Calculated properties

Bi2PdCa2 [C2/m] by r²SCAN+rVV10 -> density of states at the Fermi level with spin-orbit coupling 0.41 per eV per atom
LaCoGa6 [P4/mmm], In substituting for Ga (next to 2 Co and 3 Ga), 1 in 24 by vdW-DF3-opt1 (remark: doubtful: it includes the strain energy of another functional's geometry) -> substitution energy E_sub 0.5 eV